First-principles data

PBEsol+D3 predicts that AuClI2Rb4 (P-1) (remark: doubtful: it includes the strain energy of another functional's geometry) has a formation energy per atom of -1.50 eV per atom.

WC predicts that HgMgSb4Si2 (I-4) has a formation energy per atom of 0.06 eV per atom.

r²SCAN predicts that Ru3Si2Zn (P4/mmm) has a formation energy per atom of -0.50 eV per atom.

r2SCAN+D3(BJ) predicts that AgAlMg2S4 (I-42m) has a formation energy per atom of -1.34 eV per atom.

r²SCAN gives As4Fe2Hf2Pd2Zr (Pm) a formation energy per atom of -0.73 eV per atom.

r²SCAN predicts that AgF3Zn (P4/mbm) has a formation energy per atom of -2.03 eV per atom.

r²SCAN predicts that Bi2Co6Ni2Sn11Te11 (P-1) has a formation energy per atom of -0.18 eV per atom.

r²SCAN gives Al2CaO6Si (Cc) a formation energy per atom of -3.30 eV per atom. Experiment gives Al2CaO6Si (Ca-Tschermak, C2/c) a formation enthalpy of -3296.6 kJ/mol (298 K, calorimetry).

r²SCAN gives CuO7P2Pd (C2) a formation energy per atom of -1.70 eV per atom.

r2SCANh gives As4CaCdSn2 (I-4) a formation energy per atom of -0.38 eV per atom.

r²SCAN gives a randomly mixed alloy of (Ba0.107Sr0.893)2In2O5 (Ima2) a formation energy per atom of -2.35 eV per atom.

r²SCAN gives CoRhTe6 (R-3) a formation energy per atom of -0.16 eV per atom.

r2SCAN+rVV10 gives Ge2SiSe6 (C2/c) a formation energy per atom of -0.32 eV per atom.

r²SCAN gives Ca4Mg (C2/m) a formation energy per atom of -0.01 eV per atom.

r2SCAN+rVV10 gives RhRuSb6 (C2/m) a formation energy per atom of -0.29 eV per atom.

r2SCAN+rVV10 predicts that MgRb2Sb2Tl (Ibam) has a formation energy per atom of -0.54 eV per atom.